Calculated properties

Compound & Space group & System & Theory & Remark & Result \\
\hline
TiZnB & P-3m1 & - & PBEsol+DMFT & - & largest lasting moment of a d shell in the paramagnet 0.065 μB; largest instantaneous moment of a d shell 1.614 μB; mass enhancement of the quasiparticles 1.101 \\
Fe4CoSn2 & R-3m & at 6 GPa & PBEsol+DMFT & - & largest lasting moment of a d shell in the paramagnet 2.182 μB; largest instantaneous moment of a d shell 2.510 μB \\
BaLaTi2O6 & P4/mmm & at 20 GPa & PBEsol+DMFT & - & largest lasting moment of a d shell in the paramagnet 0.151 μB; largest instantaneous moment of a d shell 1.261 μB; mass enhancement of the quasiparticles 1.313 \\
CuWS4 & P2/c & under an applied pressure of 2 GPa & PBEsol+DMFT & - & largest lasting moment of a d shell in the paramagnet 0.025 μB; largest instantaneous moment of a d shell 0.501 μB; mass enhancement of the quasiparticles 1.009 \\
KNbSe3 & Amm2 & - & PBEsol+DMFT & - & largest lasting moment of a d shell in the paramagnet 0.054 μB; largest instantaneous moment of a d shell 1.685 μB; mass enhancement of the quasiparticles 1.042 \\
D03 triiron silicide & - & Ti on the Si site (Ti_Si), on 1 of 8 sublattice sites & PBEsol+DMFT & - & largest lasting moment of a d shell in the paramagnet 2.374 μB; largest instantaneous moment of a d shell 2.628 μB \\
Ba2MnS3 & Pnma & Al on the Mn site (Al_Mn), 25% Al doping & PBEsol+DMFT & not the ground state & largest lasting moment of a d shell in the paramagnet 4.736 μB; largest instantaneous moment of a d shell 4.765 μB \\
TiCoGe & P63/mmc & - & PBEsol+DMFT & - & largest lasting moment of a d shell in the paramagnet 0.218 μB; largest instantaneous moment of a d shell 1.607 μB; mass enhancement of the quasiparticles 1.389 \\